Computed values

GGA-PBEsol predicts that HfZr2TiN4 (C2/m) has a unit cell volume of 177.7 Å³ and a number of formula units Z of 2.

SevenNet-0 (machine-learned potential) gives LaFeC2 (Cc) a unit cell volume of 220.4 Å³, a number of atoms in the cell of 16 and a volume per atom of 13.78 Å³.

HSE06 gives HfZrAuCu (Cmm2) a unit cell volume (Z = 2) of 148.1 Å³ and a volume per atom of 18.51 Å³.

r2SCAN+rVV10 predicts that U4N7 (Fd-3m) has a unit cell volume of 1186 Å³, a number of formula units Z of 8 and a volume per atom of 13.48 Å³.

PET-MAD-S 1.6 (machine-learned potential) gives InBPSb (R3m) a unit cell volume (hexagonal axes) of 261.0 Å³, a number of formula units Z of 3 and a volume per atom of 21.75 Å³.

LDA gives GeSnS3Te (P3m1) a unit cell volume of 129.1 Å³, a number of formula units Z of 1 and a volume per atom of 21.51 Å³.

HSE06 gives MoIrAl (Imma) a unit cell volume (Z = 4) of 173.6 Å³ and a volume per atom of 14.47 Å³.

MACE-MPA-0 (machine-learned potential) gives yttrium orthovanadate (I4_1/amd) a unit cell volume (Z = 4) of 334.7 Å³.